| Crystal | Symmetry | System | Functional | Remark | Result |
|---|---|---|---|---|---|
| SrLa4Y3Se8 | R-3m | - | r2SCAN+rVV10 | - | rigidity modulus 37.3 GPa; E-modulus 96.0 GPa; Poisson's ratio 0.29; volumetric mass density 6.04 g/cm³; inverse volume compressibility 75.3 GPa; universal elastic anisotropy index 2.9 |
| tantalum copper germanide Ta$_{5}$Cu$_{4}$Ge$_{4}$ | I4/m, tetragonal | (101) surface, 6.9 Å film | HSE12s | - | computed band gap 0.0 eV |
| PdAs$_{2}$ (100) grown on Pt$_{2}$Si (100) | - | - | r2SCAN+rVV10 | - | ideal work of separation 2.17 J m⁻²; minimum interfacial distance 2.38 Å; contact potential difference -0.135 eV |
| intermetallic IrCu$_{2}$ | C2/m, monoclinic | - | r2SCAN meta-GGA | - | plasma frequency 4.91 eV; rms Fermi velocity ⟨v_F²⟩^(1/2) 4.74 ×10⁵ m/s; figure of merit ρ$_{0λ}$ 10.4 ×10⁻¹⁶ Ω m²; ħω_p,min 3.46 eV; ω$_{p}$,max 5.82 eV; figure of merit ρλ along the optimal transport axis 7.52 ×10⁻¹⁶ Ω m² |
| antiperovskite Sc$_{3}$SnC (100) | - | - | r2SCAN+rVV10 | - | surface formation energy 1.5 J m⁻² |
| cobalt gallium germanide Co$_{2}$GaGe$_{2}$ | C2/c, monoclinic | - | r2SCAN meta-GGA | - | formation energy per atom 0.0 eV/atom |
| calcium cobalt carbide CaCoC$_{2}$ | Amm2, orthorhombic | - | r2SCAN meta-GGA | - | smallest carbon–carbon separation d$_{min}$ 1.35 Å; nearest-neighbour Co–C distance 1.91 Å; nearest-neighbour Ca–C distance 2.67 Å |
| ordered Hf$_{0.5}$Zr$_{0.5}$O$_{2}$ | Pc, monoclinic | Ti atom occupying a Hf lattice site, an ordered alloy | HSE06 hybrid DFT | the host may rearrange around Ti_Hf(+2); shallow levels aren't counted | q$_{max}$ (most positive stable charge) 2 e |
| intermetallic HfPtAl | P-62m, hexagonal | - | r2SCAN meta-GGA | - | volumetric mass density 12.75 g/cm³; energy relative to competing phases 9 meV/atom; cohesive energy 6.32 eV/atom; DOS at E$_{F}$ 0.65 per eV per atom |
| In$_{3}$AsSe$_{6}$ | P-1, triclinic | - | r2SCAN+rVV10 | - | nearest-neighbour As–Se distance 2.41 Å; nearest-neighbour In–Se distance 2.56 Å |
| TlHg5Cl11 | C2/m | holes | HSE06 with spin–orbit coupling | - | Seebeck coefficient at 600 K and a carrier concentration of 1e+18 cm⁻³ 670 uV/K; Seebeck coefficient at 600 K and a carrier concentration of 1e+19 cm⁻³ 472 uV/K; Seebeck coefficient at 600 K and a carrier concentration of 1e+20 cm⁻³ 271 uV/K |
| rock salt CrN (111) | Fm-3m, cubic | a half-occupied layer of N termination above Cr | r2SCAN meta-GGA | - | surface formation energy 3.5 J m⁻² |
| T′-La$_{2}$CuO$_{4}$ | I4/mmm, tetragonal | Ir atom occupying a Cu lattice site, 1 in 5 | r2SCAN meta-GGA | - | a-axis length 4.021 Å; unit-cell parameter c 12.62 Å; mean dopant–neighbour distance over the 4 closest atoms 1.962 Å; relative variation of the volume per atom 1.517 % |
| La$_{4}$BiSbS$_{2}$ | P2/m, monoclinic | - | r2SCAN+rVV10 | - | CIE L* 62; CIE 1976 a* coordinate -6; CIELAB b* -4; CIELAB chroma C* 7 |
| Nd2Ti3O8Cl2 | Pbcn | - | r2SCAN meta-GGA | - | hole effective mass along the a axis 1.0 m_0; hole effective mass along the c axis 3.0 m_0; m$_{h}$* (∥ b) 10 m_0 |
| Ba3(PSe4)(PO4) | P-1 | - | r2SCAN meta-GGA | - | static ε$_{r}$ 12 |